orthorhombic ZrFeSi$_2$ (Cmce); r2SCAN meta-GGA; net moment: 0.0 μB/formula unit
tetragonal LiFeS$_2$ (I$\bar{4}$2d); HSE06 hybrid DFT; net moment per formula unit: 0.00 μB